{"formula": "BiBrO2Sr", "sg": "Cmcm", "xc": "r²SCAN", "mean Bader charge on strontium atoms [e]": 1.63, "mean Bader charge on bismuth atoms [e]": 1.80, "mean Bader charge on oxygen atoms [e]": -1.31, "mean Bader charge on bromine atoms [e]": -0.81}
{"formula": "AlBrCl4Sn", "sg": "C2/m", "xc": "r²SCAN+rVV10", "mean Bader charge on aluminum atoms [e]": 2.46, "mean Bader charge on tin atoms [e]": 1.29, "mean Bader charge on bromine atoms [e]": -0.53, "mean Bader charge on chlorine atoms [e]": -0.80}
{"formula": "Ba2ErO6Ru", "sg": "Fm-3m", "xc": "r²SCAN", "mean Bader charge on barium atoms [e]": 1.58, "mean Bader charge on erbium atoms [e]": 2.15, "mean Bader charge on ruthenium atoms [e]": 2.14, "mean Bader charge on oxygen atoms [e]": -1.24}
{"formula": "AgF8K4Rb3", "sg": "C2/m", "xc": "r²SCAN", "mean Bader charge on rubidium atoms [e]": 0.88, "mean Bader charge on potassium atoms [e]": 0.87, "mean Bader charge on silver atoms [e]": 0.73, "mean Bader charge on fluorine atoms [e]": -0.86}
{"formula": "Zr2ZnGa", "sg": "P4/mmm", "xc": "r²SCAN", "mean Bader charge on zirconium atoms [e]": 1.02, "mean Bader charge on zinc atoms [e]": -0.87, "mean Bader charge on gallium atoms [e]": -1.17}
{"formula": "Rh2ScTa", "sg": "P4/mmm", "xc": "r²SCAN", "mean Bader charge on scandium atoms [e]": 1.54, "mean Bader charge on tantalum atoms [e]": 1.20, "mean Bader charge on rhodium atoms [e]": -1.37}
{"formula": "Al3HfIr2NiSc2", "sg": "Amm2", "xc": "r²SCAN", "mean Bader charge on scandium atoms [e]": 1.60, "mean Bader charge on hafnium atoms [e]": 1.68, "mean Bader charge on nickel atoms [e]": -3.12, "mean Bader charge on iridium atoms [e]": -2.97, "mean Bader charge on aluminum atoms [e]": 1.39}
{"formula": "TaSe4Cl6", "sg": "P-1", "xc": "r²SCAN+rVV10", "mean Bader charge on tantalum atoms [e]": 2.61, "mean Bader charge on selenium atoms [e]": 0.19, "mean Bader charge on chlorine atoms [e]": -0.56}
{"formula": "Ir2SnY2", "sg": "C2/c", "xc": "r²SCAN", "mean Bader charge on yttrium atoms [e]": 1.71, "mean Bader charge on iridium atoms [e]": -1.64, "mean Bader charge on tin atoms [e]": -0.14}
{"formula": "Ca4Rh2Sr", "sg": "Ima2", "xc": "r²SCAN", "mean Bader charge on strontium atoms [e]": 1.00, "mean Bader charge on calcium atoms [e]": 0.99, "mean Bader charge on rhodium atoms [e]": -2.48}
{"formula": "Cs2SeTe2Tl2", "sg": "C2/m", "xc": "r²SCAN+rVV10", "mean Bader charge on cesium atoms [e]": 0.79, "mean Bader charge on thallium atoms [e]": 0.42, "mean Bader charge on tellurium atoms [e]": -0.78, "mean Bader charge on selenium atoms [e]": -0.86}
{"formula": "Hf2In", "sg": "I4/mmm", "xc": "r²SCAN", "mean Bader charge on hafnium atoms [e]": 0.48, "mean Bader charge on indium atoms [e]": -0.83}
{"formula": "Sr3Mg2Sb4", "sg": "C2/m", "xc": "r²SCAN+rVV10", "mean Bader charge on strontium atoms [e]": 1.41, "mean Bader charge on magnesium atoms [e]": 1.53, "mean Bader charge on antimony atoms [e]": -1.82}
{"formula": "TlAlTiO4", "sg": "Imm2", "xc": "r²SCAN", "mean Bader charge on thallium atoms [e]": 0.79, "mean Bader charge on aluminum atoms [e]": 2.57, "mean Bader charge on titanium atoms [e]": 2.27, "mean Bader charge on oxygen atoms [e]": -1.41}
{"formula": "Nb2WFe5B2", "sg": "P4/mbm", "xc": "r²SCAN", "mean Bader charge on niobium atoms [e]": 1.26, "mean Bader charge on tungsten atoms [e]": 0.24, "mean Bader charge on iron atoms [e]": -0.24, "mean Bader charge on boron atoms [e]": -0.78}
{"formula": "vanadium pentafluoride", "sg": "P2_12_12_1", "xc": "r²SCAN+rVV10", "mean Bader charge on vanadium atoms [e]": 2.61, "mean Bader charge on fluorine atoms [e]": -0.52}
{"formula": "ClF5GeO2", "sg": "C222_1", "xc": "r²SCAN+rVV10", "mean Bader charge on germanium atoms [e]": 2.80, "mean Bader charge on chlorine atoms [e]": 2.46, "mean Bader charge on oxygen atoms [e]": -0.83, "mean Bader charge on fluorine atoms [e]": -0.72}
{"formula": "YbCd", "sg": "Pm-3m", "xc": "r²SCAN", "mean Bader charge on ytterbium atoms [e]": 1.22, "mean Bader charge on cadmium atoms [e]": -1.22}
{"formula": "BaCu3InS4", "sg": "Ama2", "xc": "r²SCAN", "mean Bader charge on barium atoms [e]": 1.49, "mean Bader charge on copper atoms [e]": 0.44, "mean Bader charge on indium atoms [e]": 1.31, "mean Bader charge on sulfur atoms [e]": -1.03}
{"formula": "C19H12F4I2O2S", "sg": "P-1", "xc": "r²SCAN+rVV10", "mean Bader charge on carbon atoms [e]": 0.13, "mean Bader charge on hydrogen atoms [e]": 0.07, "mean Bader charge on oxygen atoms [e]": -1.25, "mean Bader charge on sulfur atoms [e]": 1.33, "mean Bader charge on iodine atoms [e]": 0.29, "mean Bader charge on fluorine atoms [e]": -0.68}
{"formula": "AgPrSb2", "sg": "P4/nmm", "xc": "r²SCAN+rVV10", "mean Bader charge on praseodymium atoms [e]": 1.52, "mean Bader charge on silver atoms [e]": -0.16, "mean Bader charge on antimony atoms [e]": -0.68}
{"formula": "Ba2O16Zr7", "sg": "R-3", "xc": "r²SCAN", "mean Bader charge on barium atoms [e]": 1.57, "mean Bader charge on zirconium atoms [e]": 2.68, "mean Bader charge on oxygen atoms [e]": -1.37}
{"formula": "Nb2PdTi", "sg": "F-43m", "xc": "r²SCAN", "mean Bader charge on titanium atoms [e]": 1.18, "mean Bader charge on niobium atoms [e]": 0.16, "mean Bader charge on palladium atoms [e]": -1.49}
{"formula": "Au2Cs2GeS4", "sg": "Fddd", "xc": "r²SCAN+rVV10", "mean Bader charge on cesium atoms [e]": 0.82, "mean Bader charge on gold atoms [e]": 0.06, "mean Bader charge on germanium atoms [e]": 1.36, "mean Bader charge on sulfur atoms [e]": -0.78}
{"formula": "BaIn2O7Pr2", "sg": "P4_2/mnm", "xc": "r²SCAN", "mean Bader charge on barium atoms [e]": 1.57, "mean Bader charge on praseodymium atoms [e]": 2.18, "mean Bader charge on indium atoms [e]": 1.93, "mean Bader charge on oxygen atoms [e]": -1.40}
{"formula": "NbTi2Zr", "sg": "Pmma", "xc": "r²SCAN", "mean Bader charge on zirconium atoms [e]": 0.38, "mean Bader charge on titanium atoms [e]": 0.42, "mean Bader charge on niobium atoms [e]": -1.21}
{"formula": "IrNi2O6Zn", "sg": "R3", "xc": "r²SCAN+U", "mean Bader charge on zinc atoms [e]": 1.41, "mean Bader charge on nickel atoms [e]": 1.37, "mean Bader charge on iridium atoms [e]": 2.17, "mean Bader charge on oxygen atoms [e]": -1.05}
{"formula": "Br6H16HgN4", "sg": "P4/mnc", "xc": "r²SCAN+rVV10", "mean Bader charge on nitrogen atoms [e]": -1.16, "mean Bader charge on hydrogen atoms [e]": 0.48, "mean Bader charge on mercury atoms [e]": 0.71, "mean Bader charge on bromine atoms [e]": -0.63}
{"formula": "Al8NbZr3", "sg": "R3m", "xc": "r²SCAN", "mean Bader charge on zirconium atoms [e]": 0.99, "mean Bader charge on niobium atoms [e]": 0.16, "mean Bader charge on aluminum atoms [e]": -0.39}
{"formula": "NH4Li2Be2F7", "sg": "Pnma", "xc": "r²SCAN", "mean Bader charge on lithium atoms [e]": 0.91, "mean Bader charge on beryllium atoms [e]": 1.78, "mean Bader charge on nitrogen atoms [e]": -1.13, "mean Bader charge on hydrogen atoms [e]": 0.51, "mean Bader charge on fluorine atoms [e]": -0.90}
{"formula": "In3MgTi2", "sg": "P4/mmm", "xc": "r²SCAN", "mean Bader charge on magnesium atoms [e]": 1.49, "mean Bader charge on titanium atoms [e]": 0.86, "mean Bader charge on indium atoms [e]": -1.07}
{"formula": "CaRh2Ga2", "sg": "I4/mmm", "xc": "r²SCAN", "mean Bader charge on calcium atoms [e]": 1.46, "mean Bader charge on rhodium atoms [e]": -0.83, "mean Bader charge on gallium atoms [e]": 0.10}